Simulation summary

DFT-r2SCAN predicts that ScAuIn (P$\bar{6}$2m, hexagonal) has a bulk modulus of 104 GPa.
DFT-HSE06 gives HfPd2In (P4/mmm) a bulk modulus of 124 GPa.
DFT-r2SCAN gives LaAlI$_6$ (P$\bar{1}$, triclinic) a bulk modulus of 4 GPa.
DFT-r2SCAN gives V$_6$MnFe$_5$ (Immm, orthorhombic) a bulk modulus of 112 GPa.